Simulation summary

Task: estimate the r2SCANh result for Mg_Tl in Tl₂MnSnTe₄ [I4̄2m] (substituted fraction x = 1/8) (remark: not the ground state).
Answer: theoretical widest band gap in the vicinity of the Fermi level 0.702 eV, theoretical gap between the highest occupied and lowest unoccupied levels 0.702 eV, total spin magnetic moment of the cell 19 μ_B and largest single-site spin moment (m_max) 4.588 μ_B

Task: estimate the HSE06 result for neutral V_Cl in FrKCl₂ [R3̄m] (28 atoms/cell).
Answer: theoretical widest band gap in the vicinity of the Fermi level 4.705 eV, theoretical gap between the highest occupied and lowest unoccupied levels 0.282 eV, total spin magnetic moment of the cell 1 μ_B and largest single-site spin moment (m_max) 0.031 μ_B